Simulation summary

| Crystal | Symmetry | Method | Result |
|---|---|---|---|
| Y2CoP | Amm2 | r2SCAN + spin-orbit coupling | magnetocrystalline anisotropy (MCA) 0.046 meV per magnetic atom |
| CrB2 (chromium diboride) | P63/mmc | r2SCAN + spin-orbit coupling | magnetocrystalline anisotropy (MCA) 0.0007 meV per magnetic atom |
| Sc6Co5Ni | Cmmm | r2SCAN + spin-orbit coupling | magnetocrystalline anisotropy (MCA) 0.00 meV per magnetic atom; μ₀M_spin 0.11 T |